crystal	space group	method	result
LuMnMoO4	Imma	r2SCAN+U	unit cell volume (28 atoms) 368.2 Å³
ordered Cs₀.₅Rb₀.₅Cl	#164	vdW-DF-cx	volume of the unit cell (4 atoms) 152.2 Å³
WC-type MoN	P-6m2	r²SCAN	unit cell volume 20.15 Å³; number of formula units Z 1
AuRhCuZn	#216	WC	unit cell volume 218.7 Å³; number of formula units Z 4
InGa₄As₄P	#82	GFN1-xTB (tight binding)	volume of the conventional unit cell 477.5 Å³; number of formula units Z 2; volume per atom 23.87 Å³
dimanganese arsenide	#129	r²SCAN	volume of the conventional unit cell 94.14 Å³; number of atoms in the cell 6
rhombohedral bismuth	-	revTPSS	unit-cell volume (hexagonal axes, 6 atoms) 208.6 Å³; volume per atom 34.76 Å³
Ti2MoAlN2	Imm2	HISS	unit cell volume 141.3 Å³; number of atoms in the cell 12; volume per atom 11.77 Å³
TlCr3Se5	C2/m	r²SCAN	unit cell volume 804.2 Å³; number of atoms in the cell 36; volume per atom 22.34 Å³
NiCu₃Al₃	#8	PET-OMat-S (machine-learned potential)	cell volume V 178.0 Å³; number of formula units Z 2; volume per atom 12.72 Å³
BaSc₂Se₄O₁₂	#2	GGA-PBEsol	cell volume V (Z = 1) 297.6 Å³
Be₄Cr₃N₇	#146	r²SCAN	unit cell volume (hexagonal axes) 373.0 Å³; number of atoms in the cell 42